Calculated properties

compound, space group, functional, result
BaVO3, P1, r2SCAN+U, band-gap shift per unit pressure -61.7 meV/GPa; calculated bandgap volume deformation potential αV 7.45 eV; calculated V(∂Eg^dir/∂V) 6.86 eV; d ln μ/d ln V of the magnetic moment μ 0.28; bulk modulus −V(∂P/∂V) 121 GPa
Y2OSe2, Pnma, r2SCAN, band-gap shift per unit pressure -40.7 meV/GPa; calculated bandgap volume deformation potential αV 2.97 eV; calculated V(∂Eg^dir/∂V) 2.97 eV; bulk modulus −V(∂P/∂V) 72.9 GPa